Simulation summary

LaMgAl₁₁O₁₉ (P6₃mc); r2SCAN; calculated minimum direct band gap: 5.05 eV